First-principles data

r2SCAN run on Ti2NiRu (space group P4/mmm) finished: log-log slope of magnetic moment versus volume = 2.12, incompressibility K = 193 GPa
SevenNet-l3i5 (machine-learned potential) run on BaPdGe3 (space group I4mm), -3% uniaxial deformation along [110], cell otherwise fixed finished: lowest zone-center optical phonon frequency (negative if imaginary) = 61.06 cm-1
r2SCAN run on Mg3Ag (space group P63/mmc) finished: imaginary dielectric function ε2 (interband only) at 3 eV = 5.2, imaginary dielectric function ε2 (interband only) at 5 eV = 0.97
r2SCAN run on lukkulaisvaaraite (Ag2Pd14Te9) (remark: with spin-orbit coupling) finished: decomposition energy ΔEd (compound minus competing phases) = 41 meV per atom